Calculated properties

ScSe5 in Cmcm by r2SCAN meta-GGA => incompressibility 21 GPa
Ca2MgAs2 in Cmc21, electrons by r²SCAN+SOC => S at carrier concentration 1e+18 cm⁻³ and T = 300 K -412 uV/K, S at carrier concentration 1e+19 cm⁻³ and T = 300 K -221 uV/K, S at carrier concentration 1e+20 cm⁻³ and T = 300 K -73 uV/K, S at carrier concentration 1e+21 cm⁻³ and T = 300 K -33 uV/K
NiTi2O5 in C2/c by r²SCAN+U => frequency of the highest phonon mode 868 1/cm, frequency of the highest longitudinal optical (LO) mode at the Γ point 861 1/cm, centroid of the phonon DOS 384 1/cm, ΘD from the first moment of the phonon DOS 737 K, largest gap in the phonon spectrum 0 1/cm, ZPE 71.5 meV atom⁻¹
Ge4Si3C in Pm, -3.6% biaxial strain in the (100) plane by DFT (PBEsol) => volume 17.6 Å³ per atom
MgB4O7 in Cmcm by r2SCAN meta-GGA => energy separation between the two highest valence bands 0.00 eV
cubic perovskite RbPaO3, temperature: 300 by Boltzmann equation in PET-MAD, on a structure that the potential relaxed and DFT didn't => orientationally averaged κph at T = 300 K from the BTE with MLIP force constants 3.99 W/(m K), κL along the highest-κL direction (BTE, MLIP, 300 K) 3.99 W/(m K), lowest directional lattice thermal conductivity at 300 K from the Boltzmann transport equation with a machine-learning interatomic potential 3.99 W/(m K), MLIP-based Boltzmann-transport lattice thermal conductivity anisotropy (highest/lowest direction) at 300 K 1.00, orientation-averaged phonon thermal conductivity at 300 K excluding phonon-isotope scattering (BTE with MLIP force constants) 3.99 W/(m K), average phonon linewidth as a percentage of frequency at 300 K from a BTE calculation with a machine learning potential (MLP) 5.92 %
Mg2Sn2As3P in C2 by r²SCAN+rVV10 with HSE06 band edges => p-type doping limit above the VBM 0.48 eV, depth of the n-type pinning level below EC -0.08 eV
Zn2(TeO3)F2 in Pnma by r2SCAN meta-GGA => high-frequency dielectric constant ε∞ 3.57, ε0 − ε∞ 7.32, n 1.89, optical anisotropy Δn 0.099, normal-incidence reflectivity from ε∞ 0.095, electronic contribution to the polarizability 10.9 Å³ per formula unit
Ni2RuPt in P4/mmm by r2SCAN meta-GGA => average QTAIM charge of Ni 0.20 e, average QTAIM charge of Ru 0.00 e, average QTAIM charge of Pt -0.40 e
Ti6V7 in R-3m by r2SCAN meta-GGA => real dielectric function ε1(633 nm) -1.8, ε2 at 633 nm 35
ScCr2S4 in Imma by r²SCAN+SOC => μ₀M_spin 0.63 T
FeCo3 in P2/m by r2SCAN meta-GGA => plasma energy ħω_p 7.15 eV, vF,rms 5.38 ×10⁵ m/s, ρ0 × λ 7.10 ×10⁻¹⁶ Ω m², min. plasma freq. 6.93 eV, max. plasma freq. 7.30 eV, ρλ along the most favorable axis 6.12 ×10⁻¹⁶ Ω m²
a-Si–Nb–Zr–O (21.6 at.% Si, 6.8 at.% Nb, 3.9 at.% Zr and 67.8 at.% O) by r²SCAN with HSE06's shift (remark: a learned potential made the glass) => calculated Tauc optical gap 4.867 eV, refractive index at a wavelength of 633 nm 1.653
CsRb3Se2 in Pmc21 by r²SCAN+rVV10 => formation enthalpy -1.29 eV per atom
C8H22I4N2Pb in P21/c by r²SCAN shifted to the HSE06 gap+SOC => calculated absorption onset relative to the band gap 0.00 eV, direct optical absorption onset E_onset at 10 μm⁻¹ 2.87 eV, direct optical absorption coefficient α at λ = 589 nm 2.4 per μm, ideal PCE at 0.5 μm absorber thickness (direct transitions only) 20.1 %
LaNiSb in P63/mmc, +3.6% biaxial strain in the (10-10) plane by PBEsol+DMFT => largest long-lived d-shell local moment in the paramagnetic state 0.062 Bohr magnetons, instantaneous d-shell moment (maximum over sites) 0.967 Bohr magnetons, quasiparticle mass enhancement 1.156